Within r²SCAN+rVV10, monoclinic Zr₂TaTe₆ in C2/m is found to have a unscreened plasma energy of free electrons of 2.95 eV, a least unscreened plasma energy over polarisations of 1.15 eV, a lowest plasmon of 17.51 eV, a sunlight absorbed by an opaque piece of 58 %, a daylight through a 10 nm film of 57 % and a width of hyperbolic range of 0.23 eV.
Within r2SCAN meta-GGA, tetragonal Zr₃Mn₂Au in P4/mmm is found to have a unscreened plasma energy of free electrons of 4.85 eV, a least unscreened plasma energy over polarisations of 4.58 eV, a lowest plasmon of 14.25 eV, a plasmonic quality −ε1/ε2 at 633 nm of 0.25, a sunlight absorbed by an opaque piece of 41 % and a daylight through a 10 nm film of 29 %.